{"formula": "c-BN (001)/Ta2Ni interface", "xc": "r2SCAN with HSE06 band edges", "remark": "this method failed its lab check", "Schottky barrier to the conduction band [eV]": 2.99, "Schottky barrier to the valence band [eV]": 2.79}
{"formula": "cubic LaZn (100) deposited on rhombohedral CuGaO2 (01-12)", "xc": "r2SCAN+rVV10 with HSE06 band edges", "remark": "this method failed a lab check: a barrier's change between two metals on one substrate", "Schottky barrier to the conduction band [eV]": 0.55, "Schottky barrier to the valence band [eV]": 1.89}
{"formula": "Ag (001) coating on baddeleyite-structured ZrO2 (111)", "xc": "r2SCAN+rVV10 with HSE06 band edges", "Schottky barrier to the conduction band [eV]": 1.20}
{"formula": "HfAl3 on SiGe(001)", "xc": "r2SCAN with HSE06 band edges", "remark": "this method failed its lab check", "Schottky barrier to the conduction band [eV]": 0.39, "Schottky barrier to the valence band [eV]": 0.64}
{"formula": "RhBi on ZnO(0001)", "xc": "r2SCAN with HSE06 band edges", "remark": "this method failed its lab check", "Schottky barrier to the conduction band [eV]": -0.59, "Schottky barrier to the valence band [eV]": 3.09}
{"formula": "Tm on Ga2AsSb(110)", "xc": "r2SCAN with HSE06 band edges", "remark": "this method failed a lab check: a barrier's change between two contacts on one III–V crystal; this method failed a lab check: a barrier's change between two nitrides or other such compounds on Si or Ge; 4f levels left out", "Schottky barrier to the conduction band [eV]": 0.06, "Schottky barrier to the valence band [eV]": 0.35}
{"formula": "hexagonal Ti (0001) deposited on trigonal Ge2Sb2Te5 (0001)", "xc": "r2SCAN+rVV10 with HSE06 band edges", "remark": "this method failed a lab check: a barrier's change between two metals on one substrate", "Schottky barrier to the conduction band [eV]": -0.00483, "Schottky barrier to the valence band [eV]": 0.338}
{"formula": "Ni3Si on ZnTe(001)", "xc": "r2SCAN with HSE06 band edges", "remark": "this method failed its lab check", "Schottky barrier to the conduction band [eV]": 1.41, "Schottky barrier to the valence band [eV]": 0.55}
{"formula": "AlP (110)/GdSi interface", "xc": "r2SCAN with HSE06 band edges", "remark": "this method failed a lab check: a barrier's change between two contacts on one III–V crystal; this method failed a lab check: a barrier's change between two nitrides or other such compounds on Si or Ge; 4f levels left out", "Schottky barrier to the conduction band [eV]": 0.677, "Schottky barrier to the valence band [eV]": 1.58}
{"formula": "cubic RuAl (111) deposited on SiO2 (110) [I-42d]", "xc": "r2SCAN+rVV10 with HSE06 band edges", "remark": "this method failed a lab check: a barrier's change between two metals on one substrate", "Schottky barrier to the conduction band [eV]": 3.08, "Schottky barrier to the valence band [eV]": 4.74}
{"formula": "cubic V3Sn (100) deposited on rhombohedral Ga2O3 (10-11)", "xc": "r2SCAN+rVV10 with HSE06 band edges", "remark": "this method failed a lab check: a barrier's change between two metals on one substrate", "Schottky barrier to the conduction band [eV]": 0.24, "Schottky barrier to the valence band [eV]": 4.40}
{"formula": "O-terminated diamond (001)/WIr interface", "xc": "r2SCAN with HSE06 band edges", "remark": "this method failed its lab check", "Schottky barrier to the conduction band [eV]": 3.57, "Schottky barrier to the valence band [eV]": 1.72}